First-principles data

Q: What does r²SCAN give for tetragonal WRu₂Ni in P4/mmm (uniaxial strain ε = +2% along [001]) (remark: doubtful: differences from other cells or methods may come from unequal k-meshes, smearings or other settings)?
A: The frequency of the lowest Γ-point optical mode (negative values denote imaginary frequencies) is 107.2 cm^-1.

Q: What does r²SCAN give for tetragonal Zr₂N in I4₁/amd (biaxially strained by +3% in the (001) plane)?
A: The frequency of the lowest Γ-point optical mode (negative values denote imaginary frequencies) is 159.1 cm^-1.

Task: estimate the GGA-PBEsol result for tetragonal Cu₃MoAs₂ in P-4m2.
Answer: frequency of the lowest Γ-point optical mode (negative values denote imaginary frequencies) 68.41 cm^-1

Q: What does r²SCAN give for rhombohedral Mg₂Zn₃S₄Se in R3m (at the lattice parameters of Mg₂Cd₃S₄Se)?
A: The frequency of the lowest Γ-point optical mode (negative values denote imaginary frequencies) is 40.42 cm^-1.

Q: What does HSE give for cubic TaIrTiAl in F-43m (remark: not the ground state)?
A: The frequency of the lowest Γ-point optical mode (negative values denote imaginary frequencies) is 148.8 cm^-1.

Task: estimate the r²SCAN result for tetragonal AgNi₂Ga in P4/mmm (at the lattice parameters of PdNi₂Ga).
Answer: frequency of the lowest Γ-point optical mode (negative values denote imaginary frequencies) 96.00 cm^-1

Q: What does GGA-PBEsol give for KBa2BiO5 in Immm (-3% biaxial strain in the (010) plane)?
A: The frequency of the lowest Γ-point optical mode (negative values denote imaginary frequencies) is -52.77 cm^-1, the mean high-frequency relative permittivity is 4.279 and the long-wavelength refractive index n∞ averaged over polarisation directions is 2.068.

Q: What does r2SCAN+rVV10 give for trigonal Fe₂Ga₂S₅ in P-3m1 (uniaxial strain ε = +1.2% along [11-20]) (remark: not the ground state)?
A: The frequency of the lowest Γ-point optical mode (negative values denote imaginary frequencies) is -513.4 cm^-1.

Q: What does SevenNet-0 (machine-learned potential) give for hexagonal MnIn in P6/mmm (uniaxial strain ε = -2% along [11-20])?
A: The frequency of the lowest Γ-point optical mode (negative values denote imaginary frequencies) is 41.29 cm^-1.

Q: What does HSE give for tetragonal cobalt distannide in I4/mcm?
A: The frequency of the lowest Γ-point optical mode (negative values denote imaginary frequencies) is 101.0 cm^-1.

Task: estimate the r²SCAN result for HgZn3S4 in Cm (at 2 GPa).
Answer: frequency of the lowest Γ-point optical mode (negative values denote imaginary frequencies) 27.26 cm^-1

Task: estimate the BEEF-vdW result for hexagonal ditungsten nitride in P6₃/mmc.
Answer: frequency of the lowest Γ-point optical mode (negative values denote imaginary frequencies) 44.39 cm^-1

Q: What does PET-MAD-S 1.6 (machine-learned potential) give for rhombohedral Li₄PbSb₂ in R-3m?
A: The frequency of the lowest Γ-point optical mode (negative values denote imaginary frequencies) is 51.78 cm^-1.

Task: estimate the GGA-PBEsol result for monoclinic MgWS₄ in P2/c.
Answer: frequency of the lowest Γ-point optical mode (negative values denote imaginary frequencies) 46.64 cm^-1

Q: What does rVV10 give for m-gallium telluride (uniaxial strain ε = +3% along [010])?
A: The frequency of the lowest Γ-point optical mode (negative values denote imaginary frequencies) is 38.40 cm^-1.

Q: What does PET-OMat-S (machine-learned potential) give for tetragonal Fe₂PdAlC in P4/mmm?
A: The frequency of the lowest Γ-point optical mode (negative values denote imaginary frequencies) is 68.53 cm^-1.